tetragonal Rb₄KBa in P4/mmm
functional: r2SCAN, from the Fermi surface
mean intraband plasma frequency: 2.79 eV

orthorhombic YTe in Cmcm
functional: r2SCAN, from the Fermi surface
mean intraband plasma frequency: 2.60 eV